| Compound | Symmetry | Theory | Result |
|---|---|---|---|
| ArCsZnCl3 | P2_1, No. 4 | r2SCAN meta-GGA | unit-cell volume 379.2 Å³; number of atoms in the cell 12; volume per atom 31.60 Å³ |
| PtPd2Cu | P4/mmm, No. 123 | EAM (force field) | unit-cell volume 55.49 Å³; number of formula units Z 1 |
| BaPb2 | P-3m1, No. 164 | PET-OMAD-S (machine-learned potential) | unit-cell volume (3 atoms) 109.4 Å³ |
| Na2PbMnP2O8 | P-3m1, No. 164 | DFT (PBEsol) | unit-cell volume 170.9 Å³; number of atoms in the cell 14 |
| L12 Ni3Ge | Pm-3m | TM | unit-cell volume 43.74 Å³; number of formula units Z 1; volume per atom 10.93 Å³ |
| hexagonal boron nitride | - | rev-vdW-DF2 | unit-cell volume (4 atoms) 35.78 Å³ |
| CsBiO3 | Pm-3m, No. 221 | MACE-MPA-0 (machine-learned potential) | unit-cell volume (Z = 1) 88.65 Å³; volume per atom 17.73 Å³ |
| Ti4MoN5 | P-6m2, No. 187 | revPBE | unit-cell volume (Z = 1) 100.3 Å³; volume per atom 10.03 Å³ |